CoNiSi4 in P4/mmm | DFT-r2SCAN | energy above hull: 0.0 meV/atom | cohesive energy: 5.10 eV/atom | states at Fermi level: 0.17 per eV per atom | unenhanced Sommerfeld coefficient: 2.40 mJ/(mol K²) | density: 5.03 g/cm³
Sc4MgRh5 in P4/mmm | DFT-r2SCAN | energy above hull: 9 meV/atom | cohesive energy: 5.49 eV/atom | states at Fermi level: 0.26 per eV per atom | unenhanced Sommerfeld coefficient: 6.2 mJ/(mol K²) | density: 7.38 g/cm³